First-principles data

- monoclinic ordered AlP0.5Sb0.5 [Cm, no. 8]: DFT (PBEsol) unit cell volume (8 atoms) 197.0 Å³
- orthorhombic Th2TcN3 [Immm, no. 71]: r2SCAN meta-GGA volume of the unit cell 179.0 Å³, number of atoms in the cell 12, volume per atom 14.92 Å³
- tetragonal Sr3Sn4Sb [I4/mcm, no. 140]: r2SCAN+rVV10 unit cell volume (32 atoms) 1008 Å³, volume per atom 31.49 Å³
- cubic Sc2Pd3PtGa2 [Pn-3m, no. 224]: r2SCAN meta-GGA unit cell volume 255.0 Å³, number of formula units Z 2
- Mn2Pt8Si3 [I4/mmm]: r2SCAN meta-GGA unit cell volume (Z = 2) 396.2 Å³
- BaCa2Au [Cmcm]: r2SCAN meta-GGA unit cell volume 604.8 Å³, number of formula units Z 4
- monoclinic LuWO4 [P2/c, no. 13]: r2SCAN meta-GGA cell volume 141.5 Å³, number of formula units Z 2
- CdHgZn2Te4 [I-4]: PET-OMat-S (machine-learned potential) cell volume V 525.8 Å³, number of formula units Z 2, volume per atom 32.86 Å³